DFT results

A native nitrogen interstitial (Nᵢ) in Ca₄GeN₄ (P2₁/c) was studied in r2SCAN with HSE06 band edges, where its number of unpaired spins in charge state +2 equals 1, its number of unpaired spins in charge state +1 equals 2, its number of unpaired spins in charge state 0 equals 1 and its number of unpaired spins in charge state -1 equals 0.00.

Within r2SCAN with HSE06 band edges, interstitial Y in YWN3 (C2/c) (remark: further charges may be stable) is found to have a number of unpaired spins in charge state +3 of 0.00, a number of unpaired spins in charge state +2 of 1 and a number of unpaired spins in charge state +1 of 0.00.

Within r2SCAN+rVV10 with HSE06 band edges, Cd vacancy in Cd4ZnSe5 (R3m) (site 3a at 0 0 0.2) is found to have a number of unpaired spins in charge state -1 of 1 and a number of unpaired spins in charge state -2 of 0.00.

Within r2SCAN with HSE06 band edges, substitutional iron on the gallium site (FeGa) in ordered Ga₀.₇₅Al₀.₂₅P (P-43m) is found to have a number of unpaired spins in charge state 0 of 5, a number of unpaired spins in charge state -1 of 4 and a number of unpaired spins in charge state -2 of 3.

A strontium-site vacancy (VSr) in Sr₃AlP₃ (Cmce) (frac. coords [0, 0.17, 0.15], Wyckoff symbol 8f) was studied in r2SCAN+rVV10 with HSE06 band edges, where its number of unpaired spins in charge state -1 equals 1 and its number of unpaired spins in charge state -2 equals 0.00.

Within r2SCAN+rVV10 with HSE06 band edges, substitutional barium on the cesium site (BaCs) in Cs₂RbGe₂Br₇ (C2/m) (remark: further charges may be stable) is found to have a number of unpaired spins in charge state +1 of 0.00 and a number of unpaired spins in charge state 0 of 1.

Within r2SCAN with HSE06 band edges, a fluorine-site vacancy (VF) in SrCaMg₂F₈ (I-4) (on the 8g position, fractional coordinates 0.18, 0.75, 0.83) (remark: From another starting structure this defect rearranged the whole cell, so a lower form exists, its energies are upper limits, and its levels may be wrong) is found to have a number of unpaired spins in charge state +1 of 0.00, a number of unpaired spins in charge state 0 of 1 and a number of unpaired spins in charge state -1 of 0.00.

Within r2SCAN with HSE06 band edges, an oxygen-site vacancy (VO) in BaPr₂Sc₂O₇ (P4₂/mnm) (crystallographic position 8j, x/a = 0.31, y/b = 0.31, z/c = 0.29) (remark: further charges may be stable) is found to have a number of unpaired spins in charge state +2 of 0.00, a number of unpaired spins in charge state +1 of 1 and a number of unpaired spins in charge state 0 of 0.00.